SnNbHf (space group I4/mmm, No. 139), recoil-free γ-ray resonance absorption by tin-119 by DFT (r2SCAN) => Sn Mössbauer isomer shift with respect to CaSnO3 or SnO2 1.60 mm/s, Sn quadrupole splitting 0.26 mm/s, Sn-site V_zz -3.13 ×10²¹ V/m², asymmetry parameter of the electric field gradient at Sn 0.00
BaHf(BO3)2 (space group R-3c), at 300 K by DFT (r2SCAN) => phononic part of the thermal conductivity for heat flow along the crystallographic a axis 2.3 W/(m K), lattice contribution to the b-axis thermal conductivity 2.3 W/(m K), κ_L,c 1.5 W/(m K)
C10H16FeN6O2 (space group Cc, No. 9) by r2SCAN+rVV10 shifted to the HSE06 gap => long-wavelength refractive index 1.85, optical dielectric constant 3.43, index of refraction at 589 nm 1.93, long-wavelength birefringence 0.183, birefringence at 589 nm 0.224, Abbe value 14
LiMgCr4Se8 (space group F-43m) by DFT (r2SCAN) => maximum on-site magnetic moment 2.91 μB, magnetization 0.43 T, unsigned degree of spin polarisation at E_F 91 %, energy of the lowest non-ferromagnetic order relative to the ferromagnetic state 28 meV per magnetic atom
ordered MgSn0.5Ge0.5P2 (space group I-4, No. 82) by DFT (r2SCAN) => energy above the ground-state hull 7 meV atom⁻¹, cohesive energy of the solid 3.42 eV/atom, density ρ 3.21 g/cm³, formation energy E_f calculated with spin–orbit coupling (SOC) -0.403 eV/atom
TaNb2Ga2 (space group P4/mbm) by DFT (r2SCAN) => formation energy -0.45 eV/atom
GaVO4 (space group I-4), at 6 GPa by GAM => lowest Γ-point phonon frequency excluding acoustic modes (imaginary reported as negative) 147.8 cm-1
GaNiHo (space group Pnma, No. 62) by DFT (r2SCAN) => absorptive part of the interband relative permittivity at 3 eV 12, absorptive part of the interband relative permittivity at 5 eV 7.3
Sn2GaIn2Zn (space group Ibam, No. 72) by DFT (r2SCAN) => modulus of the indium nuclear quadrupole coupling e²Qq/h 53.9 MHz, highest pure quadrupole resonance frequency of indium 8.41 MHz, Ga-site V_zz -0.28 ×10²¹ V/m², asymmetry parameter of the electric field gradient at Ga 0.34, modulus of the gallium nuclear quadrupole coupling e²Qq/h 1.17 MHz, highest pure quadrupole resonance frequency of gallium 0.596 MHz
CaHfO3 (calcium hafnate) (space group R-3, No. 148), mobile holes (h⁺) by r2SCAN+SOC => thermopower at 600 K for a doping level of 1e+18 cm⁻³ 856 μV K⁻¹, thermopower at 600 K for a doping level of 1e+19 cm⁻³ 658 μV K⁻¹, thermopower at 600 K for a doping level of 1e+20 cm⁻³ 460 μV K⁻¹, thermopower at 600 K for a doping level of 1e+21 cm⁻³ 262 μV K⁻¹
ZnPb3Se4 (space group Amm2, No. 38) by DFT-PBEsol => formation energy -0.46 eV/atom
AlCaNaSi2O7 (space group P21, No. 4) by DFT (r2SCAN) => non-SOC r2SCAN band gap 5.43 eV
Ta4SiSe8 (space group F-43m, No. 216) by DFT (r2SCAN) => L* (CIELAB colour) 65, CIELAB a* 3, yellowness (b*) -1, C* (CIELAB color) 4
AuIrY2 (space group P4/mmm, No. 123) by DFT (r2SCAN) => absorptive part of the interband relative permittivity at 3 eV 8.5, absorptive part of the interband relative permittivity at 5 eV 9.4
In3Rh2Ti2 (space group R-3m, No. 166) by DFT (r2SCAN) => titanium 3d occupation number per atom 2.8, centroid of the occupied Ti 3d PDOS (E_F = 0) -1.99 eV, rhodium 4d occupation number per atom 8.3, centroid of the occupied Rh 4d PDOS (E_F = 0) -3.07 eV, indium 5s occupation number per atom 1.0, centroid of the occupied In 5s PDOS (E_F = 0) -6.66 eV
CoNa2GeO4 (space group Pmn21, No. 31) by r2SCAN+U (remark: without LO-TO splitting) => highest phonon wavenumber at q = 0 (without LO–TO splitting) 768 cm-1